Computed values

Within r2SCAN meta-GGA, CdPb4S2Se3 in No. 44 (cell parameters taken from CdHg4S2Se3) is found to have a lowest zone-center optical phonon frequency (negative if imaginary) of -109.3 cm⁻¹.
Within r2SCAN meta-GGA, NiAu3Zn6 in No. 11 is found to have an average volume of nickel atoms by Bader partitioning of 12.8 Å3, an average volume of gold atoms by Bader partitioning of 20.0 Å3 and an average volume of zinc atoms by Bader partitioning of 12.1 Å3.
Within rev-vdW-DF2, LiCoCl3 in No. 36 is found to have an atomic volume of 21.1 Å^3/atom.
AcGeF7 in P21/m was studied in HSE06 hybrid DFT, where its computed band gap Eg equals 8.81 eV.
Within r2SCAN meta-GGA, Ni3Ge2 in No. 63 is found to have a total magnetic moment per atom of 0.00 μB per atom.
the BeF2(10-10)/MnPS3(001) interface was studied in r²SCAN+rVV10, where its work of separation equals 0.176 J m⁻², its shortest film–substrate distance equals 2.95 Å and its dipole-induced potential shift at the interface equals 0.188 eV.
PtCuAgZn in No. 99 was studied in DFT (PBEsol), where its lowest zone-center optical phonon frequency (negative if imaginary) equals 96.73 cm⁻¹, its phonon-limited basal-plane resistivity at 300 K equals 4.968 micro-ohm cm, its phonon-induced electrical resistivity in the c direction at 300 K equals 4.441 micro-ohm cm, its e-ph coupling constant equals 0.198 and its electron MFP at 300 K equals 22.78 nm.
Within r2SCAN meta-GGA, Ca3La2Ag9 in No. 21 is found to have a mean net atomic charge of Ca from Bader analysis of 1.28 e, a mean net atomic charge of La from Bader analysis of 1.51 e and a mean net atomic charge of Ag from Bader analysis of -0.76 e.
MnFeAl2 in P4/mmm (+2% biaxial strain in the (100) plane) was studied in MN12-SX, where its density of electronic states g(E) within roughly 0.2 eV on either side of the Fermi level equals 0.310 states/eV per atom, its degree of spin polarisation around EF equals -25.79 % and its largest local magnetic moment (spin contribution) equals 3.370 μB.
Within r2SCAN meta-GGA, YPd3 in I4/mmm is found to have a mean net atomic charge of Y from Bader analysis of 1.74 e and a mean net atomic charge of Pd from Bader analysis of -0.58 e.
the MgCl2(0001)/Ge2Sb2Te5(0001) interface was studied in r²SCAN+rVV10, where its work of separation equals 0.176 J m⁻², its shortest film–substrate distance equals 3.72 Å and its dipole-induced potential shift at the interface equals -0.0306 eV.
Within r2SCAN meta-GGA, Ca2Pt5Si2 in No. 123 is found to have a hyperbolic window width of 0.00 eV and an average imaginary part of the interband relative permittivity (800–2500 nm) of 40.
TiTaWGa in F-43m was studied in SCAN+rVV10, where its ΔEf equals -0.23 eV/atom.
Ba3In2Sn4 in No. 12 was studied in r2SCAN meta-GGA, where its ε1 at 633 nm equals 11 and its ε″(633 nm) equals 22.
Within MACE-MPA-0 (machine-learned potential), the neutral point defect V_Se (next to 1 Sn and 2 Ta) in TaSn3S4Se4 in No. 10 (24-site supercell, all Δμ = 0 relative to the elemental phases) (remark: doubtful: it includes the strain energy of another functional's geometry) is found to have a formation energy E_f of 1.02 eV.
Sr2Au2SbAs in No. 187 was studied in r²SCAN+rVV10, where its average volume of strontium atoms by Bader partitioning equals 19.1 Å3, its average volume of gold atoms by Bader partitioning equals 28.8 Å3, its average volume of antimony atoms by Bader partitioning equals 31.9 Å3 and its average volume of arsenic atoms by Bader partitioning equals 28.6 Å3.